Calculations on ordered In0.5Al0.5Sb in P-4m2 (biaxial ε∥ = -2.25%, (001) plane) with GGA-PBEsol yield an energy relative to the unstrained cell of 7.286 meV/atom and a mean in-plane stress, positive in tension of -1.668 GPa. Calculations on trirutile Ta2ZnO6 (-2.4% uniaxial deformation along [110]) with GGA-PBE yield an energy relative to the unstrained cell of 6.953 meV/atom and a uniaxial stress, positive in tension of -7.620 GPa. With PET-MAD-S 1.6+D3(BJ) (machine-learned potential), we obtain for B2NP in P-4m2 (biaxial ε∥ = -1%, (001) plane) an energy relative to the unstrained cell of 2.531 meV/atom and a mean in-plane stress, positive in tension of -4.766 GPa. Calculations on Ta2LuYO8 in P2 (biaxial ε∥ = +2.4%, (010) plane) with MACE-MPA-0+D3(BJ) (machine-learned potential) yield an energy relative to the unstrained cell of 13.00 meV/atom and a mean in-plane stress, positive in tension of 6.865 GPa. With PBE+D2, we obtain for CaNa2NI in P4/mmm (+1.5% uniaxial deformation along [100]) an energy relative to the unstrained cell of 0.833 meV/atom and a uniaxial stress, positive in tension of 0.858 GPa. Calculations on SiC in P3m1 (under uniaxial strain of +2% in the [1-100] direction, other dimensions fixed) with GGA-PBEsol yield an energy relative to the unstrained cell of 6.186 meV/atom and a uniaxial stress, positive in tension of 9.159 GPa. With LDA, we obtain for ordered Sc0.5Al0.5N in P-4m2 (biaxial ε∥ = -1%, (001) plane) an energy relative to the unstrained cell of 1.467 meV/atom and a mean in-plane stress, positive in tension of -2.003 GPa. With r2SCAN+D4, we obtain for wurtzite AlN in P63mc (+2.4% biaxial strain in the (0001) plane, other dimensions held) an energy relative to the unstrained cell of 19.16 meV/atom and a mean in-plane stress, positive in tension of 12.10 GPa. With GGA-PBEsol, we obtain for ordered Sn0.25Si0.75 in P3m1 (biaxially strained by -2.4% in the (0001) plane, cell otherwise fixed) an energy relative to the unstrained cell of 16.19 meV/atom and a mean in-plane stress, positive in tension of -4.807 GPa. With r²SCAN, we obtain for antifluorite Rb2Te (under uniaxial strain of -3% in the [001] direction, other dimensions fixed) an energy relative to the unstrained cell of 3.077 meV/atom and a uniaxial stress, positive in tension of -0.622 GPa. Calculations on hexagonal WC in P-6m2 (+1% biaxial strain in the (0001) plane, other dimensions held) with PET-OMat-S (machine-learned potential) yield an energy relative to the unstrained cell of 5.728 meV/atom and a mean in-plane stress, positive in tension of 8.474 GPa. With rigid-ion Morse (force field), we obtain for ordered Mg0.5Zn0.5O in P-6m2 (-1% uniaxial deformation along [1-100]) an energy relative to the unstrained cell of 0.188 meV/atom and a uniaxial stress, positive in tension of -0.530 GPa.